Simulation summary

At the r²SCAN level, TbNiAl2 [Cmcm] shows a second-order elastic constant C$_{44}$ of 65.4 GPa, a second-order elastic constant C$_{55}$ of 103 GPa and a second-order elastic constant C$_{66}$ of 53.9 GPa.